Simulation summary

When InZn₂AgTe₄ in I4̄2m (temperature: 300, grain: 20) is calculated with r2SCAN+rVV10, the κ_L along the highest-κ direction at 300 K (r2SCAN, BTE) is 3.76 W/(m·K), the isotopically pure average lattice thermal conductivity at 300 K (r2SCAN, BTE) is 3.65 W/(m·K), the four-phonon scattering rate of heat-carrying phonons normalized to their total rate at 300 K (Boltzmann equation, r2SCAN functional) is 23.5 %, the thermal-conductivity-weighted median phonon mean free path at 300 K from r2SCAN BTE calculations is 100.9 nm, the κ_L along a at 300 K (BTE, r2SCAN) is 3.76 W/(m·K) and the κ_L along b at 300 K (r2SCAN, phonon BTE) is 3.76 W/(m·K).
When PoSe2 in C2/m is calculated with r2SCAN+rVV10, the κ_L along the highest-κ direction at 300 K (r2SCAN, BTE) is 3.65 W/(m·K).